Computed values

Calculations on Ag7AlF12 in P-1 with DFT (r2SCAN) yield a stiffness coefficient c<sub>45</sub> of -2.2 GPa, a stiffness coefficient c<sub>46</sub> of -2.8 GPa and a stiffness coefficient c<sub>56</sub> of 3.4 GPa.

With r²SCAN+U, we obtain for CaLaCoNbO6 in Pc (at 600 K) a median mean free path (MFP) of heat-conducting phonons of 15 nm, a κ-weighted median phonon speed of 3.1 km s⁻¹ and a median lifetime of heat-carrying phonons of 4.4 ps.